YCu₆Si₂ in P4/mmm, #123 was studied in DFT (r2SCAN), where its unit cell volume (Z = 1) equals 124.2 Å³.
GeZr₂TiO₈ in C2/m, #12 was studied in MACE-MPA-0 (machine-learned potential), where its unit cell volume (Z = 2) equals 281.8 Å³.
Within DFT-PBEsol, Sc₂Rh₄ZnGe in C2/m, #12 is found to have a unit cell volume (Z = 2) of 231.6 Å³ and a volume per atom of 14.48 Å³.
Li2F in P-3m1 was studied in DFT-PBEsol, where its unit cell volume equals 35.38 Å³ and its number of atoms in the cell equals 3.
Cs₂Sb₄O₇ in P-1, #2 was studied in DFT (r2SCAN), where its unit cell volume equals 587.6 Å³, its number of atoms in the cell equals 26 and its volume per atom equals 22.60 Å³.
Within PET-OMAD-S (machine-learned potential), ordered Sn₀.₂₅Ge₀.₅₆₂₅Si₀.₁₈₇₅ in P3m1, #156 is found to have a unit cell volume (16 atoms) of 399.8 Å³.
Within DFT-PBE, Hf3ZrO8 in Amm2 is found to have a unit cell volume of 274.4 Å³, a number of formula units Z of 2 and a volume per atom of 11.43 Å³.
LaBi₂Sb₂ in Cmcm, #63 was studied in DFT (LDA), where its unit cell volume (Z = 4) equals 583.6 Å³ and its volume per atom equals 29.18 Å³.
Within DFT-PBEsol, half-Heusler TiNiSn in F-43m is found to have a unit cell volume (12 atoms) of 202.2 Å³.
Ag₈Cd₄TiSi₃S₁₆ in I-4m2, #119 was studied in r2SCANh, where its unit cell volume (Z = 2) equals 1441 Å³.
PdAg₃ in Pm-3m, #221 was studied in r2SCAN+SOC, where its unit cell volume equals 66.40 Å³ and its number of atoms in the cell equals 4.
Within PET-OMat-S (machine-learned potential), Sr4SeS3 in Cmmm is found to have a unit cell volume of 459.5 Å³, a number of atoms in the cell of 16 and a volume per atom of 28.72 Å³.